DFT results

Ti33GeSi14 (F222)
functional: DFT-r2SCAN
net magnetic moment: 0.04 μB per formula unit

Hf₂Au (#139)
functional: DFT-r2SCAN
magnetic moment per formula unit: 0.00 μB

Li3CaCuN2 (Imma)
functional: DFT-r2SCAN
total spin moment: 0.00 μB/formula unit

Cs3TbF6 (Fm-3m)
functional: LDA (VWN)
remark: other calculations of this phase find no net moment
magnetic moment per formula unit: 6.0 μB

Pd₅CuCd₃ (#107)
functional: DFT-r2SCAN
magnetic moment: 0.00 μB per formula unit

Zr2Ni2Si3 (Cmcm)
functional: DFT-r2SCAN
total magnetic moment per formula unit: 0.00 μB

NbCoB (#129)
functional: DFT-r2SCAN
magnetic moment: 0.00 μB/formula unit

Ti2AlC MAX phase (P63/mmc)
functional: optB86b-vdW
total magnetic moment: 0.00 μB/formula unit

MnCdTe₂ (#164)
functional: DFT-PBE
remark: another spin order may be lower
magnetic moment: 4.86 μB per formula unit

Rb₂PdBi₂ (#63)
functional: r2SCAN+rVV10
magnetic moment per formula unit: 0.00 μB

Pt₂Si₃ (#194)
functional: DFT-r2SCAN
total spin moment: 0.00 μB/formula unit

Cu₂HfRuS₅ (#62)
functional: r2SCAN+rVV10
total spin moment: 0.00 μB/formula unit

VFe2Sn (I4/mmm)
functional: DFT-PBE
total magnetic moment: 0.00 μB/formula unit

UNiZn (P-62m)
functional: DFT-r2SCAN
total magnetic moment: 0.00 μB/formula unit

VNi₁₅Al₄ (#123)
functional: DFT-r2SCAN
remark: the magnetic order is undecided
net moment: 2.67 μB/formula unit

MgBeSe₂ (#122)
functional: DFT-r2SCAN
magnetic moment: 0.00 μB per formula unit

La₂Mo₂O₇ (#58)
functional: DFT-r2SCAN
magnetic moment per formula unit: 0.00 μB

BaNiC (#11)
functional: DFT-r2SCAN
magnetic moment: 0.22 μB per formula unit

GdCoGa₅ (#123)
functional: DFT-r2SCAN
total spin moment: 0.00 μB per formula unit

MnIr₄CuCd₂ (#123)
functional: GAM
remark: doubtful; another spin order may be lower
magnetic moment per formula unit: 1.51 μB

BiCu₁₆In₈Al₇Se₁₆S₁₆ (#1)
functional: r2SCANh
magnetic moment: 0.00 μB/formula unit

FePt2 (Immm)
functional: DFT (LDA)
magnetic moment: 3.41 μB/formula unit

Lu₃ZnGa₃Si₂O₁₄ (#150)
functional: DFT-HSE06
magnetic moment per formula unit: 0.00 μB

AgGaSn₂Bi₄ (#139)
functional: r2SCAN+rVV10
net magnetic moment: 0.00 μB/formula unit

CaScNb₂N₄ (#164)
functional: DFT-r2SCAN
total magnetic moment per formula unit: 0.00 μB

SrMn₂B₂O₆ (#121)
functional: PBE+U
total magnetic moment: 0.00 μB per formula unit

MgTa2N4 (P63mc)
functional: DFT-r2SCAN
magnetic moment: 0.00 μB/formula unit

V₂Co₃ (#139)
functional: MS-B86bl
remark: another spin order may be lower
total magnetic moment: 1.77 μB per formula unit

InVI₄ (#12)
functional: r2SCAN+U+rVV10
total spin moment: 2.29 μB per formula unit

RbAl(SeO4)2 (C2/m)
functional: DFT-r2SCAN
net magnetic moment: 0.00 μB/formula unit

Tl₂TiO₅ (#15)
functional: r2SCAN+rVV10
total magnetic moment: 0.00 μB/formula unit

Ba₂MgCd₃ (#166)
functional: r2SCAN+rVV10
net magnetic moment: 0.00 μB/formula unit